Calculated properties

DFT-r2SCAN predicts that CSi7 (I-42m) has a cell volume of 274.1 Å³ and a number of atoms in the cell of 16. PBE+D3 gives Cd5SeTe4 (R3m) a cell volume (hexagonal axes) of 1010 Å³ and a number of formula units Z of 3. DFT-PBEsol predicts that HfCoPt2Si4 (Pm) has a cell volume (Z = 1) of 115.3 Å³ and a volume per atom of 14.41 Å³. DFT-HSE06 gives Ga4AlAs2Bi3 (Imm2) a cell volume of 561.1 Å³ and a number of atoms in the cell of 20.